With DFT-r2SCAN, we obtain for YAgW$_{2}$O$_{8}$ (space group #12) an electron band mass of 2.60 m0.